Computed values

With r2SCAN+rVV10 with HSE06 band edges, we obtain for a substitutional F impurity at the Te site (F_Te) in Cd₃BeTe₄ (I4̄2m, no. 121) an ε(+1/-1) − Ev of 0.97 eV and an Ec − ε(+1/-1) of 1.09 eV.
Calculations on a C₃H₆N₇NaO₂(112̄) slab (C2/c, no. 15) (H (out of Na₂H₆) termination above H₂O (out of CH₂NO₂), N (out of HN₂), N, C (out of CN₂), CN, 2 N (out of CN₂), HN (out of HN₂), CHNO₂ (out of CH₂NO₂) and Na₂H₆, from the bulk band edges) with HSE06 yield a conduction band minimum below the vacuum level of 1.75 eV.
With PET-OMat-S+D3(BJ) (machine-learned potential), we obtain for Bi₂S₂Se (R3̄m, no. 166) an arithmetic mean of the Voigt and Reuss shear moduli of 19.05 GPa, a Young's modulus (Voigt–Reuss–Hill average) of 48.90 GPa, an elastic stiffness coefficient c11 of 80.82 GPa, an elastic stiffness coefficient c12 of 28.43 GPa, an elastic stiffness coefficient c13 of 22.59 GPa and an elastic stiffness coefficient c33 of 45.46 GPa.
With r2SCAN, we obtain for Y₂Ni₃AlGe₄ (P4̄m2, no. 115) an enthalpy of formation of -0.69 eV/atom.